Simulation summary

Compound, Symmetry, Method, Remark, Result
C10H12N2O3S, #2, r2SCAN+rVV10, -, unit-cell volume (56 atoms) 525.8 Å³
HgZnTe2, #156, PET-MAD-S 1.6 (machine-learned potential), -, unit cell volume 127.6 Å³; number of atoms in the cell 4; volume per atom 31.91 Å³
HfCrAl6, Cmmm, PBE, -, unit cell volume (Z = 2) 254.7 Å³
AgK2Cl, #63, PBEsol, -, unit cell volume 529.6 Å³; number of formula units Z 4
Ta2W2Ge3Si5, #6, PBEsol, -, volume of the conventional unit cell 173.6 Å³; number of formula units Z 1
Ru3ScC, #221, PET-OMat-S (machine-learned potential), -, conventional cell volume (5 atoms) 67.80 Å³
ReWMoNbSe8, #25, vdW-DF, -, volume of the conventional unit cell 281.4 Å³; number of atoms in the cell 12
Nb2KRbO6, #123, PBEsol, -, cell volume (10 atoms) 128.6 Å³; volume per atom 12.86 Å³
InSeBr, P3m1, rev-vdW-DF2, -, conventional cell volume 85.44 Å³; number of atoms in the cell 3
NiAs-type chromium monoselenide, -, PBEsol, not the ground state, conventional cell volume 68.54 Å³; number of atoms in the cell 4
InSc4BN6, #156, PBEsol, -, cell volume V 157.9 Å³; number of formula units Z 1; volume per atom 13.15 Å³
In2RuHf3, #123, LDA, -, cell volume V 114.4 Å³; number of formula units Z 1; volume per atom 19.07 Å³